Calculated properties

When Ba6SbSe4 (space group Cmcm) is calculated with r²SCAN+rVV10, the total DOS at the Fermi energy calculated with SOC is 0.12 per eV per atom.
When CoSbTe (space group #10) is calculated with DFT-r2SCAN, the total DOS at the Fermi energy calculated with SOC is 0.23 per eV per atom.
We ran DFT-r2SCAN on Sn4Pt3NiBa2 (space group #115) and found that its total DOS at the Fermi energy calculated with SOC is 0.53 per eV per atom.
We ran DFT-r2SCAN on InPt2Sc2 (space group #127) and found that its total DOS at the Fermi energy calculated with SOC is 0.54 per eV per atom.
When Pd2Au2Zn5 (space group P-1) is calculated with DFT-r2SCAN, the total DOS at the Fermi energy calculated with SOC is 0.26 per eV per atom.
When NiHf2Ge (space group #11) is calculated with DFT-r2SCAN, the total DOS at the Fermi energy calculated with SOC is 0.62 per eV per atom.
When Pd2HfMg2 (space group #65) is calculated with DFT-r2SCAN, the total DOS at the Fermi energy calculated with SOC is 0.47 per eV per atom.
When YSc2ZrSb2 (space group I4mm) is calculated with DFT-r2SCAN, the total DOS at the Fermi energy calculated with SOC is 0.79 per eV per atom.
When VAt3 (space group #193) is calculated with r²SCAN+rVV10, the total DOS at the Fermi energy calculated with SOC is 0.45 per eV per atom.
We ran DFT-r2SCAN on W2V2Ti (space group #11) and found that its total DOS at the Fermi energy calculated with SOC is 1.05 per eV per atom and its atomization energy per atom with SOC is 5.83 eV/atom.
We ran DFT-r2SCAN on Co2FeW (space group #123) and found that its total DOS at the Fermi energy calculated with SOC is 0.33 per eV per atom and its atomization energy per atom with SOC is 5.18 eV/atom.
When Zn5Ir5La2 (space group #47) is calculated with DFT-r2SCAN, the total DOS at the Fermi energy calculated with SOC is 0.63 per eV per atom and the atomization energy per atom with SOC is 4.45 eV/atom.